Task: estimate the r²SCAN+rVV10 result for a-(Li2O)0.3(GeO2)0.7 (remark: a learned potential made the glass; this method failed its lab check; its conductivities tend to be low).
Answer: harmonic Allen-Feldman heat conductivity at 300 K 0.805 W/(m·K) and 300 K thermal diffusivity 0.331 mm²/s

Q: What does r²SCAN+rVV10 give for a-Al2O3-GeO2-SiO2 (molar ratio 37.9:55.2:6.9) (remark: a learned potential made the glass; this method failed its lab check; its conductivities tend to be low)?
A: The harmonic Allen-Feldman heat conductivity at 300 K is 0.988 W/(m·K) and the 300 K thermal diffusivity is 0.420 mm²/s.